First-principles data

Sn2GeSi5 (Pm)
functional: PET-MAD-S 1.6 (machine-learned potential)
bulk modulus: 68 GPa

Rb5Cr2S6 (C2/c)
functional: r2SCAN+rVV10
nearest neighbours (Cr–S): 2.18 Å
nearest neighbours (Rb–S): 3.18 Å